Ca2 Rh2 Sn3 [C2/m] by DFT (r2SCAN) → shear modulus G 39.1 GPa, modulus of elasticity 101 GPa, ν 0.29, crystal density 6.79 g/cc, hydrostatic bulk modulus 75.6 GPa, universal elastic anisotropy index 0.80